## Ba₂In₂SnBi₄ (C2/m)
r2SCAN+rVV10 results
states at the Fermi level per eV per atom of its element (Bi 6p): 0.33

## Ca₂MoO₄ (001) surface (Pbca), O-terminated, with Ca beneath, from the bulk band edges
r2SCAN+U results
surface ionization energy: 3.06 eV

## Sn₅Se₇ (C2/m), temp. 300 K
r2SCAN+rVV10 results
median speed (heat carriers along the worst direction): 0.89 km/s
median lifetime (heat carriers along the worst direction): 12 ps

## zinc-blende ZnS (F-43m), Ag on Zn's site next to Na on Zn's site
r²SCAN results
lowest energy found relative to the nearest pair (charge -2, 5.39 Å apart): -0.21 eV

## C₁₄H₈N₂O₆U (P-1)
r2SCAN+rVV10 and r2SCAN results
strongest infrared line: 1393 cm-1
strongest infrared line's intensity: 5780 km/mol
total infrared intensity: 14291 km/mol
highest polar longitudinal frequency: 3207 cm-1

## RaF2 (Fm-3m)
r2SCAN+rVV10 results
density: 6.83 g/cm³
energy above competing phases: -811 meV/atom
cohesive energy: 5.26 eV/atom
observed: density = 6.75 g/cm³ (C1)

## RuInAs2 (P21/c), no spin
r2SCAN+rVV10 results
density: 7.98 g/cm³
cohesive energy: 4.19 eV/atom
states at Fermi level: 0.141 per eV per atom

## LiSrGaN2 (C2/m)
r²SCAN results
calculated band gap: 2.52 eV

## Ca₂Cu₃InGa₄ (P-4m2)
r²SCAN results
lattice constant a: 4.201 Å
lattice constant c: 10.57 Å

## TiRuFeGe (F-43m)
vdW-DF2 results
volume: 14.1 Å³/atom

## La₂Fe₂Si₂N (C2/m)
r²SCAN results
bulk modulus: 86 GPa

## BaBeSi (10-10) surface (P6₃/mmc)
r²SCAN results
surface energy: 0.64 J/m2

## Zr₅Ga₂C₃ (R-3m)
r²SCAN results
field gradient Vzz (Ga): -17.1 ×10²¹ V/m²
field gradient's asymmetry (Ga): 0.00
quadrupole coupling size (Ga): 70.8 MHz
highest NQR line (Ga): 35.4 MHz

## Ag₂In₂Bi (P4/mbm)
r²SCAN results
absorption of a small sphere in water (400 to 700 nm): 7.8 μm²/μm³
absorption of a small sphere in water (700 to 1350 nm): 2.0 μm²/μm³

## CdIn₄Sb₄S (R3m)
r²SCAN results
lattice constant a: 4.573 Å
lattice constant c: 55.32 Å
density: 5.423 g/cm³
mean distance to the nearest neighbour: 2.743 Å

## SrZnO₂ (Pna2₁)
r2SCAN shifted to the HSE06 gap results
refractive index at long wavelengths: 1.84
electronic permittivity: 3.37
refractive index at 589 nm: 1.88
birefringence at long wavelengths: 0.056
birefringence at 589 nm: 0.062
Abbe number: 26

## tetragonal Ta₂Se (001) on top of fcc Al (111)
r2SCAN+rVV10 results
work of separation: 0.591 J/m²
shortest distance across: 2.88 Å
contact potential: -0.359 eV

## Bi2CuO4 (P4/ncc)
r²SCAN results
bulk modulus: 61 GPa

## Sc₂B₂S (11-23) surface (P-6m2)
r²SCAN results
work function: 3.34 eV

## HfTiCN (I41md)
PBEsol results
bulk modulus: 267 GPa

## L12 NbIr₃
PET-OMat-S (machine-learned potential) results
formation energy: -0.59 eV/atom

## Ba2PdIn (R3m)
r2SCAN+rVV10 results
energy above hull: 78 meV/atom
cohesive energy: 3.39 eV/atom
density: 5.07 g/cm³

## HgPdF₅ (C2/c)
r2SCAN shifted to the HSE06 gap results
calculated onset above band gap: 0.24 eV
onset of direct absorption at 10 per μm: 2.85 eV
direct absorption at 589 nm: 0.00 per μm
efficiency of an ideal solar cell 0.5 μm thick by direct absorption: 12.7 %

## VRhIrGa (I-4m2)
r2SCAN + SOC results
orbital moments (spins along [1 −1 0], V): 0.002 μB
orbital moments (spins along [1 −1 0], Rh): -0.003 μB
orbital moments (spins along c, V): 0.025 μB
orbital moments (spins along c, Rh): 0.000 μB
orbital moments (spins along c, Ir): 0.008 μB